{"compound": "Sc4Zr3TiIn4", "space_group": "C2/m", "method": "GGA-PBEsol", "energy of mixing ΔE_mix (reference states: ScZrIn and ScTiIn, both in space group P63/mmc) [meV/atom]": 2.591, "Poisson's ratio from the Hill-averaged bulk and shear moduli": 0.280, "polycrystalline longitudinal elastic wave velocity v_l [km/s]": 4.896, "polycrystalline shear wave velocity [km/s]": 2.708, "Debye temperature derived from elastic moduli [K]": 323.6}